Calculated properties

Crystal, Space group, Functional, Result
MgHfPd4Zn2, P4/mmm, DFT (r2SCAN), ⟨q_Bader⟩(Mg) 1.60 e; ⟨q_Bader⟩(Hf) 1.78 e; ⟨q_Bader⟩(Pd) -0.97 e; ⟨q_Bader⟩(Zn) 0.25 e
rhombohedral Rb4HgF6, #167, DFT (r2SCAN), ⟨q_Bader⟩(Rb) 0.90 e; ⟨q_Bader⟩(Hg) 1.23 e; ⟨q_Bader⟩(F) -0.80 e
tetragonal Mg5AuZn2, #140, DFT (r2SCAN), ⟨q_Bader⟩(Mg) 1.47 e; ⟨q_Bader⟩(Au) -3.36 e; ⟨q_Bader⟩(Zn) -2.00 e
triclinic NaGd(SeO4)2, #2, DFT (r2SCAN), ⟨q_Bader⟩(Na) 0.91 e; ⟨q_Bader⟩(Gd) 2.31 e; ⟨q_Bader⟩(Se) 2.99 e; ⟨q_Bader⟩(O) -1.15 e
tetragonal Y3Sc2Mg, #123, DFT (r2SCAN), ⟨q_Bader⟩(Y) 0.68 e; ⟨q_Bader⟩(Sc) -0.63 e; ⟨q_Bader⟩(Mg) -0.78 e
Y3In3PaSe8, R-3m, r2SCAN+rVV10, ⟨q_Bader⟩(Y) 1.94 e; ⟨q_Bader⟩(In) 0.66 e; ⟨q_Bader⟩(Pa) 2.08 e; ⟨q_Bader⟩(Se) -1.23 e
BaSrCuTe3, Cmcm, r2SCAN+rVV10, ⟨q_Bader⟩(Ba) 1.40 e; ⟨q_Bader⟩(Sr) 1.46 e; ⟨q_Bader⟩(Cu) 0.18 e; ⟨q_Bader⟩(Te) -1.01 e
tetragonal AgCuPSe4, #82, r2SCAN+rVV10, ⟨q_Bader⟩(Ag) 0.37 e; ⟨q_Bader⟩(Cu) 0.48 e; ⟨q_Bader⟩(P) 0.51 e; ⟨q_Bader⟩(Se) -0.34 e
rhombohedral Ba6Y2W3O18, #166, DFT (r2SCAN), ⟨q_Bader⟩(Ba) 1.61 e; ⟨q_Bader⟩(Y) 2.20 e; ⟨q_Bader⟩(W) 3.12 e; ⟨q_Bader⟩(O) -1.30 e
rhombohedral Ba2CuGa, #160, r2SCAN+rVV10, ⟨q_Bader⟩(Ba) 0.80 e; ⟨q_Bader⟩(Cu) -0.70 e; ⟨q_Bader⟩(Ga) -0.90 e
orthorhombic Ti4ZnGa3, #69, DFT (r2SCAN), ⟨q_Bader⟩(Ti) 0.96 e; ⟨q_Bader⟩(Zn) -0.83 e; ⟨q_Bader⟩(Ga) -1.01 e
orthorhombic Zr5Si2Te2, #64, DFT (r2SCAN), ⟨q_Bader⟩(Zr) 1.25 e; ⟨q_Bader⟩(Si) -1.75 e; ⟨q_Bader⟩(Te) -1.37 e
monoclinic CsAgAcBr5, #15, r2SCAN+rVV10, ⟨q_Bader⟩(Cs) 0.86 e; ⟨q_Bader⟩(Ag) 0.50 e; ⟨q_Bader⟩(Ac) 2.17 e; ⟨q_Bader⟩(Br) -0.71 e
monoclinic Y8RhPd2, #12, DFT (r2SCAN), ⟨q_Bader⟩(Y) 1.14 e; ⟨q_Bader⟩(Rh) -3.35 e; ⟨q_Bader⟩(Pd) -2.89 e
rhombohedral Y5Sc3S8, #166, DFT (r2SCAN), ⟨q_Bader⟩(Y) 1.73 e; ⟨q_Bader⟩(Sc) 1.62 e; ⟨q_Bader⟩(S) -1.69 e
RbK3Zn4Cl12, R32, r2SCAN+rVV10, ⟨q_Bader⟩(Rb) 0.90 e; ⟨q_Bader⟩(K) 0.87 e; ⟨q_Bader⟩(Zn) 1.16 e; ⟨q_Bader⟩(Cl) -0.68 e
orthorhombic BiGa2RuO8, #65, DFT (r2SCAN), ⟨q_Bader⟩(Bi) 2.58 e; ⟨q_Bader⟩(Ga) 2.04 e; ⟨q_Bader⟩(Ru) 2.13 e; ⟨q_Bader⟩(O) -1.10 e
trigonal RaCoIO6, #149, DFT (r2SCAN), ⟨q_Bader⟩(Ra) 1.75 e; ⟨q_Bader⟩(Co) 1.51 e; ⟨q_Bader⟩(I) 3.53 e; ⟨q_Bader⟩(O) -1.13 e
triclinic C20H16Br2CuN8O8, #2, r2SCAN+rVV10, ⟨q_Bader⟩(Cu) 1.19 e; ⟨q_Bader⟩(C) 0.73 e; ⟨q_Bader⟩(O) -1.25 e; ⟨q_Bader⟩(N) -1.32 e; ⟨q_Bader⟩(H) 0.30 e; ⟨q_Bader⟩(Br) 0.01 e
orthorhombic Au2CuSi, #44, DFT (r2SCAN), ⟨q_Bader⟩(Au) -0.41 e; ⟨q_Bader⟩(Cu) 0.19 e; ⟨q_Bader⟩(Si) 0.64 e
cubic LiCrO2, #227, r2SCAN+U, ⟨q_Bader⟩(Li) 0.90 e; ⟨q_Bader⟩(Cr) 1.81 e; ⟨q_Bader⟩(O) -1.36 e
Mg5RhAu2In2, P4/mbm, DFT (r2SCAN), ⟨q_Bader⟩(Mg) 1.54 e; ⟨q_Bader⟩(Rh) -3.04 e; ⟨q_Bader⟩(Au) -1.95 e; ⟨q_Bader⟩(In) -0.37 e
orthorhombic Y4Ni3Ge8, #25, DFT (r2SCAN), ⟨q_Bader⟩(Y) 1.69 e; ⟨q_Bader⟩(Ni) -0.59 e; ⟨q_Bader⟩(Ge) -0.63 e
orthorhombic Cu2In2O5, #33, DFT (r2SCAN), ⟨q_Bader⟩(Cu) 1.13 e; ⟨q_Bader⟩(In) 1.96 e; ⟨q_Bader⟩(O) -1.24 e